First-principles data

Calculations on SnZnCdO4 (No. 26) with PBE yield a cell volume V (14 atoms) of 188.5 Å³. With SCAN, we obtain for GaFeRuCr (No. 216) a cell volume of 200.8 Å³ and a number of atoms in the cell of 16. Calculations on Cu2Ni (No. 139) with PET-OMAD-S (machine-learned potential) yield a volume of the unit cell (Z = 2) of 65.49 Å³. Calculations on ZnPt (No. 166) with r²SCAN yield a unit-cell volume (hexagonal axes, 6 atoms) of 87.76 Å³. Calculations on In31PdTe16Se32 (No. 1) with r²SCAN+rVV10 yield a cell volume (Z = 1) of 2691 Å³. With r²SCAN+rVV10, we obtain for BiY2O2 (No. 139) a cell volume V of 199.6 Å³ and a number of atoms in the cell of 10. Calculations on ScRbCl4 (No. 63) with r²SCAN+rVV10 yield a cell volume (24 atoms) of 701.8 Å³. Calculations on Sn4S3Te (Amm2) with r²SCAN yield a cell volume of 434.3 Å³ and a number of atoms in the cell of 16. Calculations on CuCoSb (No. 216) with PET-OMat-S (machine-learned potential) yield a unit cell volume of 206.1 Å³, a number of formula units Z of 4 and a volume per atom of 17.18 Å³. Calculations on Nb6VZr (No. 38) with PBEsol yield a cell volume (Z = 2) of 279.0 Å³. Calculations on CuAg7Ba8Te8F8 (No. 119) with r²SCAN+rVV10 yield a cell volume (Z = 2) of 1556 Å³ and a volume per atom of 24.31 Å³. Calculations on Nb7Li6O14 (No. 176) with SCAN yield a volume of the unit cell of 535.1 Å³ and a number of formula units Z of 2. Calculations on Mg13InTe7Se7 (R3) with HSEsol yield a volume of the unit cell (hexagonal axes) of 4966 Å³ and a number of formula units Z of 6. With LDA, we obtain for ZnCaGeSe4 (No. 82) a unit cell volume of 348.3 Å³ and a number of atoms in the cell of 14. With r²SCAN+rVV10, we obtain for AlCuSrTe3 (No. 11) a cell volume V of 328.3 Å³ and a number of atoms in the cell of 12. Calculations on CdZnS2 (Pna21) with PET-MAD-S 1.6 (machine-learned potential) yield a unit-cell volume of 356.2 Å³ and a number of atoms in the cell of 16. With r²SCAN, we obtain for PbAuSr (No. 216) a cell volume of 367.3 Å³, a number of atoms in the cell of 12 and a volume per atom of 30.61 Å³. With r²SCAN, we obtain for PtAu3Al8 (Pm-3m) a unit cell volume (Z = 1) of 215.0 Å³. Calculations on WRh9Ga2 (P4/mmm) with r²SCAN yield a volume of the unit cell of 166.9 Å³, a number of atoms in the cell of 12 and a volume per atom of 13.91 Å³. With r²SCAN, we obtain for Mg2SiO4 (Fd-3m) a unit cell volume (Z = 8) of 521.7 Å³ and a volume per atom of 9.317 Å³. With vdW-DF-cx, we obtain for Ta5Mo2 (C2/m) a unit-cell volume of 238.1 Å³ and a number of formula units Z of 2. Calculations on GaZnTiMg (No. 47) with mBEEF yield a cell volume V of 64.14 Å³ and a number of formula units Z of 1. Calculations on IrPdGeSi (No. 99) with HSE06 yield a unit cell volume (Z = 1) of 59.54 Å³. Calculations on Sr2Mg3H10 (C2/m) with r²SCAN yield a unit-cell volume (Z = 4) of 687.0 Å³.